First-principles data

Calculations on Mn2KCsBr6 (space group C2/c) with r²SCAN+U+rVV10 yield a formation energy of -1.52 eV/atom.
With DFT-r2SCAN, we obtain for Mg2CdZnS4 (space group P1) a formation energy of -1.26 eV/atom.